YCuSSe (space group P3m1) by MS1 => cell volume V 87.42 Å³, number of atoms in the cell 4, volume per atom 21.86 Å³
AlInB2Sb3As (space group Cm) by rev-vdW-DF2 => unit cell volume (32 atoms) 750.3 Å³, volume per atom 23.45 Å³
EuAl2Ge2 (space group P-3m1) by DFT-r2SCAN => cell volume V 110.7 Å³, number of atoms in the cell 5
MgZnHgTe3 (magnesium zinc mercury telluride) (space group Imm2, No. 44) by PET-OMAD-S (machine-learned potential) => volume of the conventional unit cell 382.8 Å³, number of formula units Z 2
Li3YBi2S6 (lithium yttrium bismuth sulfide) (space group P-3m1, No. 164) by r2SCAN+D4 => volume of the unit cell 250.0 Å³, number of formula units Z 1
NaSH·H2O (space group Cc, No. 9) by DFT-r2SCAN => unit-cell volume (24 atoms) 354.5 Å³
NbSTe (space group F-43m, No. 216) by DFT-r2SCAN => conventional cell volume (Z = 16) 1205 Å³
ZrGa2Al3 intermetallic (space group P-4m2, No. 115) by HISS => cell volume V 107.9 Å³, number of formula units Z 1
CuInSn4 intermetallic (space group C2/c, No. 15) by DFT-r2SCAN => volume of the unit cell (Z = 4) 595.9 Å³, volume per atom 24.83 Å³
RhCo3 intermetallic (space group P-6m2, No. 187) by PET-OMat-S (machine-learned potential) => unit cell volume 47.38 Å³, number of atoms in the cell 4
LiRhO2 (space group Fd-3m) by PET-MAD-S 1.6 (machine-learned potential) => volume of the unit cell 606.8 Å³, number of formula units Z 16
HgZn3STe3 (space group Amm2, No. 38) by DFT-PBEsol => unit cell volume 434.1 Å³, number of formula units Z 2
CaScPd2 intermetallic (space group P4/mmm, No. 123) by DFT-r2SCAN => unit cell volume (4 atoms) 78.84 Å³, volume per atom 19.71 Å³
TlCeW2O8 (thallium cerium tungsten oxide) (space group C2/c, No. 15) by r2SCAN+U => volume of the unit cell (Z = 4) 682.1 Å³, volume per atom 14.21 Å³
NaZn2AlTe4 (sodium zinc aluminum telluride) (space group I-42m, No. 121) by r2SCAN+rVV10 => volume of the unit cell (16 atoms) 495.4 Å³
ZnMn4O8 (space group R-3m) by r2SCAN+U => unit cell volume (hexagonal axes, Z = 3) 442.3 Å³
Sc4CON2 (space group P-3m1, No. 164) by DFT-PBEsol => conventional cell volume (24 atoms) 273.8 Å³, volume per atom 11.41 Å³
CoGeON (space group P4/mmm, No. 123) by DFT-r2SCAN => volume of the unit cell 39.24 Å³, number of formula units Z 1, volume per atom 9.810 Å³
Ba8Rh3RuO16 (barium rhodium ruthenium oxide) (space group I4/mmm, No. 139) by DFT-r2SCAN => volume of the unit cell 856.2 Å³, number of atoms in the cell 56, volume per atom 15.29 Å³
MgZn2S3 (space group P63mc) by DFT (LDA) => unit-cell volume 238.5 Å³, number of atoms in the cell 12, volume per atom 19.88 Å³
Co3Bi2S2 (cobalt bismuth sulfide) (space group C2/m, No. 12) by WC => unit-cell volume 489.5 Å³, number of formula units Z 4, volume per atom 17.48 Å³
W3MoSi8 (space group Cmmm) by DFT-r2SCAN => unit cell volume 321.7 Å³, number of atoms in the cell 24, volume per atom 13.40 Å³
LiLa2FeO6 (lithium lanthanum iron oxide) (space group R-3, No. 148) by HSE06+D3 => volume of the conventional unit cell (hexagonal axes) 323.1 Å³, number of formula units Z 3
MoSSe (space group P-3m1, No. 164) by PBE+D3(BJ) => cell volume (6 atoms) 110.9 Å³
cubic perovskite KZnF3 by DFT-PBE => cell volume (5 atoms) 70.56 Å³, volume per atom 14.11 Å³
RbKScSbTe4 (space group P2/m, No. 10) by mBEEF => volume of the unit cell (8 atoms) 284.4 Å³, volume per atom 35.56 Å³
YScN2 (yttrium scandium nitride) (space group P2/m, No. 10) by DFT-PBEsol => volume of the unit cell (Z = 1) 51.36 Å³
TlMgGaCl6 (space group P312) by r2SCAN+SOC => volume of the conventional unit cell (9 atoms) 248.5 Å³, volume per atom 27.61 Å³
cubic GeTe (space group Fm-3m) by rVV10 => volume of the conventional unit cell 226.4 Å³, number of formula units Z 4, volume per atom 28.30 Å³
LiGaS2 (lithium gallium sulfide) (space group Pna21, No. 33) by RPBE => unit cell volume 342.7 Å³, number of atoms in the cell 16, volume per atom 21.42 Å³
Na3BaCaN (sodium barium calcium nitride) (space group P3m1, No. 156) by DFT-r2SCAN => unit cell volume (6 atoms) 200.0 Å³, volume per atom 33.33 Å³
Au2Ni3Sn2 intermetallic (space group C2/m, No. 12) by MACE-MPA-0 (machine-learned potential) => volume of the conventional unit cell 244.2 Å³, number of formula units Z 2, volume per atom 17.44 Å³